Simulation summary

silver bismuth aluminum selenide (Ag2BiAlSe4) in Pmn2_1, orthorhombic by r²SCAN+rVV10 => effective mass of holes in the a direction 0.38 m₀, b-axis hole effective mass 0.78 m₀, mh* (∥ c) 2.2 m₀
barium manganese selenide (BaMnSe2) in P2_1/c, monoclinic by r²SCAN+rVV10 => number of 5p electrons per barium atom in filled states 6.0, band center ε_5p − E_VBM of occupied Ba states -12.32 eV, number of 3d electrons per manganese atom in filled states 5.4, band center ε_3d − E_VBM of occupied Mn states -2.42 eV, number of 4p electrons per selenium atom in filled states 5.3, band center ε_4p − E_VBM of occupied Se states -1.74 eV
molybdenum tetrafluoride (MoF4) in P1, triclinic by r²SCAN+U+rVV10 and HSE06 => maximum polar LO phonon wavenumber 720 cm-1
CaSc4O6 in Cmcm by HSE06 => computed E_gap 0.0 eV
molybdenum iron carbide (Mo3Fe3C) in Fd-3m, cubic by r2SCAN => bulk modulus B 228 GPa
potassium lithium manganese chloride (K2LiMnCl6) in P-3m1, trigonal by r²SCAN+U+rVV10 => abs. cross section per particle volume (small sphere in water, 400–700 nm) 2.6 μm²/μm³, abs. cross section per particle volume (small sphere in water, 700–1350 nm) 5.9 μm²/μm³
K3USn2S6 in C2/m by r²SCAN+rVV10 => formation energy per atom -1.3 eV/atom
LaTa3O9 in C2/m, Ti on Ta's site, site 4i at 0.42 0 0.26, in the growth that favours it most by r²SCAN with HSE06 band edges => E_form (EF at midgap) 0.91 eV